DFT results

DFT (PBEsol) predicts that Mg5S3Se2 (space group Cm) has a volume of the unit cell of 478.1 Å³ and a number of formula units Z of 2.